DFT results

1. InFeO3 in Cmcm: PBE+U volume of the conventional unit cell (20 atoms) 245.0 Å³, volume per atom 12.25 Å³
2. FePbO3 in R-3: LDA (remark: doubtful) unit cell volume (hexagonal axes, Z = 6) 404.5 Å³
3. Mo2N in R-3m: PBE+D3(BJ) cell volume (hexagonal axes) 105.8 Å³, number of atoms in the cell 9
4. Ge4SSe2Te in Pm: LDA unit-cell volume 176.7 Å³, number of formula units Z 1
5. InGa5Al2P8 in Cm: PBE unit-cell volume 693.7 Å³, number of formula units Z 2
6. CaCdGe in P4/nmm: PET-MAD-S 1.6 (machine-learned potential) conventional cell volume 141.3 Å³, number of formula units Z 2
7. InW3 in Fm-3m: PET-MAD-S 1.6 (machine-learned potential) volume of the conventional unit cell 270.2 Å³, number of atoms in the cell 16
8. Li2RuO3 in Immm: PBEsol (remark: doubtful) volume of the unit cell (12 atoms) 102.4 Å³
9. In3Ga2NAs4 in Cm: PBEsol+D3 unit cell volume 460.9 Å³, number of atoms in the cell 20
10. B2SbAs in P-4m2: LDA volume of the unit cell (Z = 3) 184.4 Å³, volume per atom 15.36 Å³
11. CuAu2SnTe4 in I-42m: r2SCAN+rVV10 unit cell volume (16 atoms) 476.3 Å³
12. Ta4Pd in I4/mmm: r2SCAN cell volume (10 atoms) 173.9 Å³
13. B3SeS4 in Pm: HSE06+D3 conventional cell volume 663.7 Å³, number of formula units Z 4
14. ordered Zr0.2Ti0.8N in Immm: PBE cell volume (20 atoms) 203.2 Å³, volume per atom 10.16 Å³
15. InGaAsSb in Pmm2: PET-MAD-S 1.6 (machine-learned potential) unit-cell volume 114.4 Å³, number of formula units Z 1
16. MnRhZn in Cm: r2SCAN unit cell volume (6 atoms) 82.50 Å³, volume per atom 13.75 Å³
17. ordered CuIn0.5Al0.5S1.5Se0.5 in P1: LDA unit cell volume 157.0 Å³, number of atoms in the cell 8
18. Y4CTe2 in C2/m: r2SCAN conventional cell volume (14 atoms) 351.6 Å³, volume per atom 25.11 Å³
19. IrSn2 in Fm-3m: vdW-DF3-opt2 unit cell volume 261.6 Å³, number of atoms in the cell 12
20. Y2ZrO5 in P21/c: r2SCAN unit cell volume (Z = 4) 429.4 Å³
21. NaGeTaO5 in C2/c: HSE06 volume of the conventional unit cell (32 atoms) 416.3 Å³
22. CoNiW2Sb4 in P-3m1: r2SCAN unit cell volume (8 atoms) 148.0 Å³, volume per atom 18.50 Å³
23. LiCaAlF6 in P-31c: HSE06 unit-cell volume (18 atoms) 211.1 Å³, volume per atom 11.73 Å³
24. LiRuGe in Cmcm: r2SCAN unit cell volume (12 atoms) 159.1 Å³
25. TaTi4C5 in R-3m: PBEsol unit-cell volume (hexagonal axes, 30 atoms) 304.2 Å³
26. SrCd2SnSi in I4mm: LDA unit cell volume 235.6 Å³, number of formula units Z 2, volume per atom 23.56 Å³
27. Rh5Ge3 in Pbam: r2SCAN unit-cell volume 226.9 Å³, number of formula units Z 2
28. LiNbO3-type MnSnO3: PET-OMat-S (machine-learned potential) (remark: not the ground state) unit cell volume (hexagonal axes, 30 atoms) 369.3 Å³, volume per atom 12.31 Å³
29. MgGa2Te4 in Pc: r2SCAN volume of the unit cell (14 atoms) 457.9 Å³
30. Ba12CoMo11O48 in C2: r2SCAN+U unit-cell volume 2402 Å³, number of atoms in the cell 144
31. LiCe2Ag3S6 in C2/m: r2SCAN unit cell volume (Z = 2) 503.3 Å³
32. Ti6CoPd in Pm-3: HSE06 unit cell volume 121.6 Å³, number of formula units Z 1